crystal; space group; theory; remark; result
GdIr2Ga2; I4/mmm; PBEsol; another spin order may be lower; total spin moment per formula unit 7.12 μB
K2ScMo2O8F; P42/m; r2SCAN+U+rVV10; -; total spin moment 0.00 μB/formula unit
Sc5Ga6; Cmmm; r²SCAN; the magnetic order is undecided; M_tot per f.u. 1.00 μ_B
As2 Mn3 P2 W1; Pm, No. 6; r²SCAN; another spin order may be lower; total magnetic moment per formula unit 6.7 μB
cubic columbium carbide; -; AM05; -; total magnetic moment 0.00 μB/formula unit
BaMoF6; R-3; PBEsol+SOC; -; net magnetic moment 1.99 μB/formula unit
Al1 Ca1 O6 Sr1 V1; F-43m, No. 216; r²SCAN; -; total moment μ_tot 0.00 μB per formula unit
CsMnF₆ (cesium manganese fluoride); R-3m, No. 166; PBEsol; another spin order may be lower; total spin moment per formula unit 2.0 μB
Ba4Cu; I4/m; r²SCAN; -; M_tot per f.u. 0.00 μ_B
MnFeB (manganese iron boride); P4/mbm, No. 127; r²SCAN; -; magnetic moment per formula unit 5.1 μB
LuMoO4; C2/c; r2SCAN+U; -; total spin moment 0.00 μB per formula unit
Ca₂LaH₇ (calcium lanthanum hydride); Immm, No. 71; r²SCAN; -; magnetic moment per formula unit 0.00 μB
Rh-Co compound Rh₅Co; P-3m1, No. 164; rVV10; -; total magnetic moment 2.05 μB/formula unit
Mg2AsI; R-3m; r²SCAN; -; magnetic moment 0.00 μB per formula unit
Mn4Co2SiGe; P-4m2; PBEsol; -; total spin moment 6.0 μB/formula unit
CsScO₂ (cesium scandium oxide); P6₃/mmc, No. 194; HSE06; -; net magnetic moment 0.00 μB per formula unit
Ho2TeSe2; Immm; HSE06; 4f moments left out; net magnetic moment 0.00 μB/formula unit
B1 Ge3 Ta5; P6₃/mcm, No. 193; LDA; -; net moment per formula unit 0.00 μB
Sc₂Zr₆N₇ (scandium zirconium nitride); Fm-3m, No. 225; r²SCAN; -; magnetic moment per formula unit 0.00 μB
Dy5S4F7; I4/mmm; r2SCAN+rVV10; 4f moments left out; total magnetic moment 0.00 μB per formula unit
Y3Ni13B2; P6/mmm; r²SCAN; other calculations of this phase find no net moment; net moment 1.72 μB/formula unit
Co4 Fe3 Mn5 Si2 Sn2; I-42m, No. 121; HSE03; another spin order may be lower; net moment per formula unit 32.97 μB
CeTe3; Cmcm; r2SCAN+rVV10; in its own antiferromagnetic order; magnetic moment 0.00 μB per formula unit
B1 Cl7 S1; R3m, No. 160; r2SCAN+rVV10; -; net moment 0.00 μB/formula unit